Simulation summary

* PtTi₇ (Fm-3m, cubic): DFT (PBEsol) mean atomic volume 16 Å^3/atom
* CsNaNpF6 (P-31c): r2SCAN shifted to the HSE06 gap photon energy hν at the 1 per micron onset of direct absorption 7.81 eV, computed absorption onset energy minus bandgap 3.58 eV, photon energy hν at the 10 per micron onset of direct absorption 8.04 eV, direct contribution to the absorption coefficient at 589 nm 0.00 per μm, maximum theoretical PV efficiency for a 0.5-micrometer-thick absorber (direct absorption only) 0.0 %
* PtSnGe (R-3m, rhombohedral): DFT (r2SCAN) mean atomic volume 21 Å^3/atom
* ZnGaTiN₃ (P2₁, monoclinic): TASK computed VBM–CBM gap 3.4 eV
* ZrNbSe₂Te₂ (P2/m, monoclinic): r2SCAN+D3(BJ)+SOC DOS within ~0.4 eV of EF 0.518 states/eV per atom
* NbVO₅ (P4/n, tetragonal): r2SCAN+U+rVV10 mean atomic volume 13 Å^3/atom
* Zr2GeSi (P21/m): DFT (r2SCAN) 4d-projected electron count per Zr site in the occupied bands 3.2, band center ε_4d − EF of occupied Zr states -2.44 eV, 4s-projected electron count per Ge site in the occupied bands 1.3, band center ε_4s − EF of occupied Ge states -9.80 eV, 4p-projected electron count per Ge site in the occupied bands 2.9, band center ε_4p − EF of occupied Ge states -3.91 eV
* SrRhBi (Pnma): r2SCAN+rVV10 Vzz(Bi) 22.1 ×10²¹ V/m², electric field gradient asymmetry η at the bismuth nucleus 0.17, magnitude of the Bi quadrupole coupling constant 226 MHz, maximum bismuth nuclear quadrupole resonance (NQR) frequency 37.5 MHz
* Pd₃Hg (I4/mmm, tetragonal), on the lattice of Pd3In: hybrid DFT (HSE06) DOS within ~0.2 eV of EF 0.337 states/eV per atom, average vF 2.985 10⁵ m/s
* cubic GeTe(100) on an orthorhombic OsSb₂(101) substrate: r2SCAN+rVV10 ideal work of separation (W_sep) 1.28 J m-2, shortest nearest-neighbor distance across the interface 2.41 Å, interface dipole potential -0.49 eV
* Hf₂AuC (R-3m, rhombohedral): DFT (r2SCAN) mean Bader charge on hafnium atoms 1.81 e, mean Bader charge on gold atoms -1.39 e, mean Bader charge on carbon atoms -2.24 e
* ZrSi2-type HfSi₂: DFT (r2SCAN) shear elastic modulus 102 GPa, elastic modulus (E) 245 GPa
* ZrSiSe/single-layer WS₂ contact: r2SCAN+rVV10 ideal work of separation (unrelaxed) 0.291 J m-2, interfacial separation d_int 3.403 Å, contact work function 4.909 eV, E_vac(with sheet) − E_vac(without sheet) 0.066 eV
* ordered Ge₀.₁₂₅Si₀.₈₇₅ (P-43m, cubic): hybrid DFT (HSE06) computed Eg^dir 0.96 eV
* BaCr₂(P₂O₇)₂ (P-1, triclinic), at 300 K: r2SCAN+U frequency at 50% cumulative lattice thermal conductivity for 100 nm grains 107 cm-1, frequency at 90% cumulative lattice thermal conductivity for 100 nm grains 322 cm-1
* CrVSe₄ (P-6m2, hexagonal): r2SCAN+rVV10 electron effective mass in the ab plane 1.1 mₑ, effective electron mass in the c direction 9.1 mₑ
* K₃FeTe₂O₉ (P-3m1, trigonal): hybrid DFT (HSE06) largest absolute integrated magnetization in any Fe atomic sphere 4.07 Bohr magnetons
* LaCo₂Al₂B (P4/mmm, tetragonal): r2SCAN + SOC spin-only saturation magnetization μ₀M_s 0.20 T
* BaSn₃S₄ (Pm, monoclinic): r2SCAN+rVV10 formation energy from the elements -1.0 eV per atom
* NiSc₂NpO₈ (C2/m, monoclinic): r2SCAN+U electron effective mass me* along the b direction 0.58 mₑ, electron effective mass in a direction tilted 14 degrees from the perpendicular to the ab plane 1.4 mₑ, effective electron mass at 14° to the a direction 4.9 mₑ
* AlOF (Pnma, orthorhombic): diffusion Monte Carlo on cohesion (with LDA's fixed nodes, against r2SCAN) cohesive energy correction ΔE_coh from diffusion quantum Monte Carlo 0.01 eV per atom
* La15GdO24 (C2): DFT (r2SCAN) effective density of states for holes at T = 300 K 2.2e+20 per cm³, spacing between the uppermost valence band and the next one of like spin 0.01 eV, E_VBM − E_VBM(opposite spin) 0.01 eV
* Ag₂Zr(SeO₃)₂F₂ (Cmce, orthorhombic), Oᵢ, in equilibrium with the phases into which the crystal would decompose: r2SCAN with HSE06 band edges (remark: further charges may be stable) defect formation energy with EF halfway between the VBM and CBM 1.60 eV
* high-temperature Ru₂Ge₃, at 3 GPa: hybrid DFT (HSE06) volumetric strain -1.516 %
* W₂TiS₅Te (Cm, monoclinic): GFN1-xTB (tight binding) (remark: doubtful: it relaxed to a cell whose proportions differ from the given one's by over 8%) mean atomic volume 17 Å^3/atom
* Ag₂InBS₄ (I-4, tetragonal), +3% biaxial strain in the (001) plane: DFT (r2SCAN) mean atomic volume 21 Å^3/atom
* R-3m PtTe(0001) on P42/nmc ZrO2(001): r2SCAN+rVV10 shortest nearest-neighbor distance across the interface 3.08 Å, interface dipole potential -0.62 eV
* ordered Cd₀.₅Hg₀.₅S (I-42d, tetragonal): DFT (PBEsol) mean atomic volume 25 Å^3/atom
* ceria (CeO₂): DFT (r2SCAN) frequency of the strongest IR mode 267 cm-1, intensity of the strongest IR band 3684 km/mol, total IR intensity 3684 km/mol, highest polar longitudinal optical phonon frequency 542 cm-1 [experiment: zone-centre LO phonon 597 cm⁻¹ (F1u mode)]
* Sn impurity on a mixed (Ge,Si) site at the interface between C49-TiSi₂(010) and Si₀.₅Ge₀.₅(001), 1.62×10¹⁴ per cm²: hybrid DFT (HSE06) (remark: an idealized interface; the same calculation in r2SCAN failed its lab check) energy for Si-site substitution in the Si₀.₅Ge₀.₅ interior with respect to the main interfacial site 0.29 eV, energy on the Si site in the third Si₀.₅Ge₀.₅ atomic layer relative to the main interface site 0.12 eV, energy of the Ge-site substitutional defect in the first atomic layer on the Si₀.₅Ge₀.₅ side, relative to the primary interface site 0.01 eV, energy of the Si-site substitutional defect in the first atomic layer on the Si₀.₅Ge₀.₅ side, relative to the primary interface site 0.00 eV, energy difference between X_Si in bulk C49-TiSi₂ and the impurity at the main interface site (bulk minus interface) 1.40 eV
* LaNiPdGa₂ (P4/nmm, tetragonal): DFT (r2SCAN) mean Bader charge on lanthanum atoms 1.54 e, mean Bader charge on nickel atoms -0.74 e, mean Bader charge on palladium atoms -0.72 e, mean Bader charge on gallium atoms -0.04 e
* CsMoP₂O₇ (P2₁/c, monoclinic): r2SCAN+U (remark: without LO-TO splitting) top zone-centre optical mode 1248 cm-1